First-principles data

Electrons in K4PdP2S8 (P-1) was studied in r2SCAN + SOC, where its Seebeck coefficient at 300 K (doping 1e+18 per cm³) equals -647 μV/K, its Seebeck coefficient at 300 K (doping 1e+19 per cm³) equals -449 μV/K, its Seebeck coefficient at 300 K (doping 1e+20 per cm³) equals -252 μV/K and its Seebeck coefficient at 300 K (doping 1e+21 per cm³) equals -63 μV/K.
Within r2SCAN + SOC, p-type conduction in ZnAlAsSe (R3m) is found to have a Seebeck coefficient at 300 K (doping 1e+18 per cm³) of 436 μV/K, a Seebeck coefficient at 300 K (doping 1e+19 per cm³) of 253 μV/K, a Seebeck coefficient at 300 K (doping 1e+20 per cm³) of 124 μV/K and a Seebeck coefficient at 300 K (doping 1e+21 per cm³) of 48 μV/K.
Within r2SCAN + SOC, p-type conduction in Li2PtH2 (Immm) (remark: The undoped crystal's own electrons and holes change the coefficient by 10 μV/K or more up to 10²¹ per cm³ at 300 K, up to 10²¹ at 600 K and up to 10²¹ at 900 K, and the second set's often at heavier doping and lower temperature too. Those values hang on the overlap, and on giving electrons and holes the same relaxation time. r2SCAN can close a real gap. HSE06 gives these bands no gap) is found to have a Seebeck coefficient at 300 K (doping 1e+18 per cm³) of 6 μV/K, a Seebeck coefficient at 300 K (doping 1e+19 per cm³) of 6 μV/K, a Seebeck coefficient at 300 K (doping 1e+20 per cm³) of 5 μV/K and a Seebeck coefficient at 300 K (doping 1e+21 per cm³) of 2 μV/K.
P-type conduction in phenacite (Be2SiO4) was studied in HSE06 + SOC, where its Seebeck coefficient at 300 K (doping 1e+18 per cm³) equals 695 μV/K, its Seebeck coefficient at 300 K (doping 1e+19 per cm³) equals 497 μV/K, its Seebeck coefficient at 300 K (doping 1e+20 per cm³) equals 305 μV/K and its Seebeck coefficient at 300 K (doping 1e+21 per cm³) equals 144 μV/K.
P-type conduction in C6H6AgClN4O4 (P-1) was studied in r2SCAN + SOC, where its Seebeck coefficient at 300 K (doping 1e+18 per cm³) equals 710 μV/K, its Seebeck coefficient at 300 K (doping 1e+19 per cm³) equals 512 μV/K, its Seebeck coefficient at 300 K (doping 1e+20 per cm³) equals 314 μV/K and its Seebeck coefficient at 300 K (doping 1e+21 per cm³) equals 122 μV/K.
Holes in ZnAlBS4 (I-4) was studied in HSE06 + SOC, where its Seebeck coefficient at 300 K (doping 1e+18 per cm³) equals 672 μV/K, its Seebeck coefficient at 300 K (doping 1e+19 per cm³) equals 474 μV/K, its Seebeck coefficient at 300 K (doping 1e+20 per cm³) equals 282 μV/K and its Seebeck coefficient at 300 K (doping 1e+21 per cm³) equals 126 μV/K.
Within r2SCAN + SOC, p-type conduction in ScSbO4 (Cmmm) is found to have a Seebeck coefficient at 300 K (doping 1e+18 per cm³) of 564 μV/K, a Seebeck coefficient at 300 K (doping 1e+19 per cm³) of 367 μV/K, a Seebeck coefficient at 300 K (doping 1e+20 per cm³) of 181 μV/K and a Seebeck coefficient at 300 K (doping 1e+21 per cm³) of 54 μV/K.
P-type conduction in LaAg3Se3 (R-3) was studied in HSE06 + SOC, where its Seebeck coefficient at 300 K (doping 1e+18 per cm³) equals 400 μV/K, its Seebeck coefficient at 300 K (doping 1e+19 per cm³) equals 214 μV/K, its Seebeck coefficient at 300 K (doping 1e+20 per cm³) equals 110 μV/K and its Seebeck coefficient at 300 K (doping 1e+21 per cm³) equals 59 μV/K.
P-type conduction in cubic double perovskite Ba2BiTaO6 was studied in HSE06 + SOC, where its Seebeck coefficient at 300 K (doping 1e+18 per cm³) equals 478 μV/K, its Seebeck coefficient at 300 K (doping 1e+19 per cm³) equals 283 μV/K, its Seebeck coefficient at 300 K (doping 1e+20 per cm³) equals 114 μV/K and its Seebeck coefficient at 300 K (doping 1e+21 per cm³) equals 35 μV/K.
Within r2SCAN + SOC, p-type conduction in β-NaCaAlF6 (remark: The holes are so heavy that they may hop rather than move in bands, which the calculation assumes) is found to have a Seebeck coefficient at 300 K (doping 1e+18 per cm³) of 830 μV/K, a Seebeck coefficient at 300 K (doping 1e+19 per cm³) of 632 μV/K, a Seebeck coefficient at 300 K (doping 1e+20 per cm³) of 434 μV/K and a Seebeck coefficient at 300 K (doping 1e+21 per cm³) of 233 μV/K.
Free carriers (electrons) in BaZnPb (P6_3/mmc) was studied in HSE06 + SOC, where its Seebeck coefficient at 300 K (doping 1e+18 per cm³) equals -22 μV/K, its Seebeck coefficient at 300 K (doping 1e+19 per cm³) equals -22 μV/K, its Seebeck coefficient at 300 K (doping 1e+20 per cm³) equals -25 μV/K and its Seebeck coefficient at 300 K (doping 1e+21 per cm³) equals -46 μV/K.
Free carriers (electrons) in Bi2O3 (Pbcn) was studied in HSE06 + SOC, where its Seebeck coefficient at 300 K (doping 1e+18 per cm³) equals -432 μV/K, its Seebeck coefficient at 300 K (doping 1e+19 per cm³) equals -238 μV/K, its Seebeck coefficient at 300 K (doping 1e+20 per cm³) equals -81 μV/K and its Seebeck coefficient at 300 K (doping 1e+21 per cm³) equals -19 μV/K.